DFT results

Task: estimate the r²SCAN result for the Va_O-B_Si associate in orthorhombic N2OSi2 (space group No. 36) (remark: the host may rearrange around B_Si–v_O(-3); B_Si–v_O(-3) may not be converged; at or just beyond a band edge in HSE06).
Answer: transition level above valence band (-1/-3) 6.22 eV

Task: estimate the r2SCAN + spin-orbit coupling result for electrons in the conduction band of monoclinic InSbSe (space group No. 8).
Answer: highest power factor over relaxation time (300 K) 10 ×10¹⁰ W/(m K² s), highest power factor over relaxation time (600 K) 31 ×10¹⁰ W/(m K² s) and highest power factor over relaxation time (900 K) 51 ×10¹⁰ W/(m K² s)

Q: What does r2SCAN+U give for triclinic CrFO4S (space group No. 2) (600 K)?
A: The frequency below which heat is carried in 100 nm grains (50%) is 100 cm-1 and the frequency below which heat is carried in 100 nm grains (90%) is 407 cm-1.

Q: What does r²SCAN give for Fe6Zn (space group R-3)?
A: The calculated band gap is 0.00 eV.

Q: What does HSE06 give for tetragonal ordered Ga0.75Al0.25Sb (space group No. 115)?
A: The calculated band gap is 1.02 eV.

Q: What does r2SCAN+U give for orthorhombic Fe4O11Sr4 (space group No. 65) (remark: without LO-TO splitting)?
A: The highest zone-center phonon frequency is 693 cm⁻¹.

Q: What does r2SCAN+rVV10 give for A15 W(110) on a cubic InP(110) substrate?
A: The shortest distance across is 2.35 Å and the interface dipole is -0.73 eV.

Q: What does r²SCAN give for Ba4Sr3 (space group I4/mmm)?
A: The log moment slope with log volume is -0.04 and the hydrostatic bulk modulus is 10.1 GPa.

Q: What does r2SCAN+rVV10 give for hexagonal WSe2(0001) on a trigonal Ge2Sb2Te5(0001) substrate?
A: The work of separation is 0.285 J/m², the shortest distance across is 3.66 Å and the interface dipole is -0.00769 eV.

Task: estimate the r2SCAN + spin-orbit coupling result for electrons in the conduction band of X2-Lu2O5Si.
Answer: Seebeck coefficient at 300 K (doping 1e+18 per cm³) -397 μV/K, Seebeck coefficient at 300 K (doping 1e+19 per cm³) -207 μV/K and Seebeck coefficient at 300 K (doping 1e+20 per cm³) -65 μV/K

Task: estimate the r²SCAN result for tetragonal Cu2S4SiSr (space group No. 121).
Answer: strongest infrared line 521 cm-1, strongest infrared line's intensity 1012 km/mol, total infrared intensity 2525 km/mol and highest polar longitudinal frequency 552 cm-1

Q: What does r²SCAN give for monoclinic AuLa4Sn (space group No. 11)?
A: The net magnetic moment is 0.01 μB per atom.